DFT results

According to r2SCAN+U, orthorhombic CoSiO₃ (Pbca) has an entropy of lattice vibrations at 50 K of 3.5 J/(mol K), an entropy of lattice vibrations at 100 K of 16.5 J/(mol K), an entropy of lattice vibrations at 200 K of 48.5 J/(mol K), an entropy of lattice vibrations at 298 K of 78.0 J/(mol K), an entropy of lattice vibrations at 600 K of 146.5 J/(mol K) and an entropy of lattice vibrations at 1000 K of 205.5 J/(mol K).
According to r²SCAN, orthorhombic ZnCu₂SiTe₂S₂ (Fmm2) has an entropy of lattice vibrations at 50 K of 36.8 J/(mol K), an entropy of lattice vibrations at 100 K of 100.8 J/(mol K), an entropy of lattice vibrations at 200 K of 202.4 J/(mol K), an entropy of lattice vibrations at 298 K of 272.8 J/(mol K), an entropy of lattice vibrations at 600 K of 406.4 J/(mol K) and an entropy of lattice vibrations at 1000 K of 506.4 J/(mol K).
According to r²SCAN, orthorhombic Al₂SeO₆ (Pnnm) has an entropy of lattice vibrations at 50 K of 1.8 J/(mol K), an entropy of lattice vibrations at 100 K of 12.6 J/(mol K), an entropy of lattice vibrations at 200 K of 54.0 J/(mol K), an entropy of lattice vibrations at 298 K of 101.7 J/(mol K), an entropy of lattice vibrations at 600 K of 224.1 J/(mol K) and an entropy of lattice vibrations at 1000 K of 329.4 J/(mol K).
According to r2SCAN+U, orthorhombic MnGdGe₂O₇ (Cmme) has an entropy of lattice vibrations at 50 K of 11 J/(mol K), an entropy of lattice vibrations at 100 K of 46 J/(mol K), an entropy of lattice vibrations at 200 K of 126 J/(mol K), an entropy of lattice vibrations at 298 K of 198 J/(mol K), an entropy of lattice vibrations at 600 K of 359 J/(mol K) and an entropy of lattice vibrations at 1000 K of 491 J/(mol K).